HSE06 gives LiCaAs (P6$_3$/mmc) a theoretical E$_{gap}$ of 1.74 eV. r2SCAN+rVV10 predicts that Ba2Cu2USe6 (C2/m) has a theoretical E$_{gap}$ of 0.31 eV.